Calculated properties

## orthorhombic FFeO (Pmn21, #31)
r2SCAN+U results
cell volume V: 66.30 Å³
number of atoms in the cell: 6
volume per atom: 11.05 Å³

## monoclinic CCa2Ge2Os2 (C2/m, #12)
DFT-HSE06 results
cell volume V (Z = 2): 253.4 Å³
volume per atom: 18.10 Å³